WC predicts that monoclinic Cu2 Hg1 S3 Se1 Si1 (Cm) has a directionally averaged hole effective mass (harmonic mean) of 0.315 mₑ.
r2SCAN+rVV10 shifted to the HSE06 gap predicts that orthorhombic Ga1 In2 Se4 Tl1 (I222) has a theoretical absorption edge offset above Eg of 1.28 eV, an optical absorption edge at 10 μm⁻¹ (direct transitions only) of 2.46 eV, a direct optical absorption coefficient α at λ = 589 nm of 4.1 per μm and a photovoltaic efficiency limit of a 0.5 μm film from direct optical transitions of 8.4 %.
r²SCAN predicts that tetragonal Ni2 S1 Se1 (I-4m2) has a density of electronic states g(E) within roughly 0.4 eV on either side of the Fermi level of 0.631 states/eV per atom and an energy relative to the ordered P-4m2 structure of 13.49 meV atom⁻¹.
r2SCAN with HSE06 band edges gives the point defect F_O in pseudowollastonite-type BaGeO3 (8f lattice site located at 0.22, 0.41, 0.39) a ZPL (h⁺ capture at q = -1) of 3.33 eV, a reorganisation energy λ for hole capture by a centre of charge -1 of 1.57 eV, a mean energy of the phonons coupled to hole capture by a centre of charge -1 of 45 meV, a lower bound on the Huang–Rhys factor S for hole capture in charge state -1 of 34.6, a classical energy barrier for hole capture by multiphonon emission at charge -1 of 0.49 eV and a peak emission energy Eem for hole capture at charge -1 (if radiative) of 1.76 eV.